Simulation summary

With DFT (PBEsol), we obtain for Cd4Hg2SeTe5 (P3m1) (-2.4% biaxial strain in the (0001) plane) a strain energy of 9.603 meV/atom and a mean in-plane stress σ_∥ (positive = tensile) of -1.874 GPa.
Calculations on BeZn3Se4 (P-43m) with PET-OMAD-S (machine-learned potential) yield an aggregate shear-wave velocity V_S of 2.546 km s⁻¹ and an elastic-constant Debye temperature T_D of 306.6 K.
With PET-OMat-S (machine-learned potential), we obtain for Ti3CN (R3m) (remark: without LO-TO splitting) a maximum zone-center phonon frequency (no LO-TO splitting) of 630 cm⁻¹.
With DFT (PBEsol), we obtain for KO3Br (R3m) ((0001) in-plane biaxial strain of +3.6%, no out-of-plane cell relaxation) a direction-averaged hole mass m_h (harmonic mean) of 2.724 m₀, a strain energy of 6.147 meV/atom and a mean in-plane stress σ_∥ (positive = tensile) of 1.735 GPa.
With MACE-MPA-0 (machine-learned potential), we obtain for copper(II) sulphide (CuS) (P42/mmc) (-3% axial strain in the [110] direction) a strain energy of 1.025 meV/atom and an axial stress under uniaxial loading (tensile positive) of -0.593 GPa.
With DFT (PBEsol), we obtain for HfGeN2 (P-6m2) a formation energy from the elements of -0.5 eV/atom.
With DFT (PBEsol), we obtain for gamma titanium monoaluminide ((001) biaxial strain, ε = +3%) (remark: without LO-TO splitting) a maximum zone-center phonon frequency (no LO-TO splitting) of 309 cm⁻¹.
Calculations on vacancy-ordered double perovskite rubidium chloroplatinate (Fm-3m) with DFT (PBE) yield a density ρ of 3.58 g/cm3, an E_compound − E_competing phases of -150 meV/atom and a cohesive energy per atom of 3.02 eV/atom. As measured, Rb2PtCl6 (Fm-3m) has a density of 3.94 g/cm³ (cubic, 291 K).
Calculations on lithium niobite (LiNbO2) with DFT (PBE) yield a density ρ of 5.63 g/cm3, an E_compound − E_competing phases of -91 meV/atom and a cohesive energy per atom of 6.10 eV/atom.
Calculations on KGdRu4P4 (P4/mmm) with r2SCAN meta-GGA yield a max. atomic moment of 7.04 μB, a saturation magnetization of 0.00 T, a magnitude of the spin polarization at the Fermi level of 0.0 % and a min(E_non-FM) − E_FM of -3 meV per magnetic atom.
Calculations on RaWOS3 (P1) with HSE06 hybrid DFT yield a computed minimum direct band gap of 2.98 eV.
Calculations on NaPtIn2 (Fm-3m) (wavelength: 633, thickness: 10) with DFT (PBE) yield a lowest plasma energy E_p over electric-field directions of 6.06 eV, an energy of the lowest plasmon mode of 11.29 eV, a reflectivity at 633 nm of 70 %, a plasmonic figure of merit −ε′/ε″ at 633 nm of 0.52, a lightness index L* of 89 and an a* (CIE 1976 L*a*b*) of -6.